First-principles data

CsY21Ni14Si14Cl14 [P-3] / r2SCAN+rVV10 / volume of the unit cell 1554 Å³ / number of atoms in the cell 64 / volume per atom 24.28 Å³